Calculated properties

We ran r2SCAN on AsCuGeSe (space group R3m) and found that its cell volume V (hexagonal axes) is 260.9 Å³ and its number of atoms in the cell is 12.